## Y₄Rh₅In (P4/mmm)
r2SCAN meta-GGA results
DOS(E_F): 0.42 per eV per atom

## La3Pd7Si4 (C2/m)
r2SCAN meta-GGA results
DOS(E_F): 0.44 per eV per atom

## LaYGa₂ (Fm3̄m)
r2SCAN meta-GGA results
DOS(E_F): 0.42 per eV per atom

## Hf₅Ge₃N (P6₃/mcm)
r2SCAN meta-GGA results
DOS(E_F): 0.32 per eV per atom

## PrP2 (P21/c)
r2SCAN meta-GGA results
DOS(E_F): 0.035 per eV per atom

## Y3RhPd2InSn2 (Amm2)
r2SCAN meta-GGA results
DOS(E_F): 0.47 per eV per atom

## Ti₆SnBi (Pm3̄)
r2SCAN meta-GGA results
DOS(E_F): 0.97 per eV per atom

## Pt₂PdIn (P4/mmm)
r2SCAN meta-GGA results
DOS(E_F): 0.84 per eV per atom

## ZrN (P63/mmc)
r2SCAN meta-GGA results
DOS(E_F): 0.25 per eV per atom

## Tl₃Pu₂VSe₆ (C2/m)
r2SCAN+rVV10 results
DOS(E_F): 0.27 per eV per atom

## V₆AlGe (Pm3̄)
r2SCAN meta-GGA results
DOS(E_F): 1.09 per eV per atom

## La2Fe3Co (R-3m)
r2SCAN meta-GGA results
DOS(E_F): 0.86 per eV per atom

## YScCuIn (F4̄3m)
r2SCAN meta-GGA results
DOS(E_F): 0.61 per eV per atom

## ZrFe4Pd (F-43m)
r2SCAN meta-GGA results
DOS(E_F): 0.87 per eV per atom

## Zr₂MnNi₃ (P6₃/mmc)
r2SCAN meta-GGA results
DOS(E_F): 0.89 per eV per atom

## Au₃Ge₂Bi₂ (C2/m)
r2SCAN+rVV10 results
DOS(E_F): 0.37 per eV per atom

## LaSc2MgPt2 (P-3m1)
r2SCAN meta-GGA results
DOS(E_F): 0.76 per eV per atom

## Sr3Au3Sn8 (C2/m)
r2SCAN meta-GGA results
DOS(E_F): 0.33 per eV per atom

## Sc₂Ag₄In₃ (P3̄m1)
r2SCAN meta-GGA results
DOS(E_F): 0.40 per eV per atom

## BiGaTi₂S₆ (P2₁/m)
r2SCAN meta-GGA results
DOS(E_F): 0.14 per eV per atom

## WMoSn (I4/mmm)
r2SCAN meta-GGA results
DOS(E_F): 0.26 per eV per atom

## Ba₂IrSi (P3̄m1)
r2SCAN meta-GGA results
DOS(E_F): 0.43 per eV per atom

## TaNi₁₅Zn₄ (P4/mmm)
r2SCAN meta-GGA results
DOS(E_F): 0.55 per eV per atom

## SrNi₂Cu₄ (I4/mmm)
r2SCAN meta-GGA results
DOS(E_F): 0.54 per eV per atom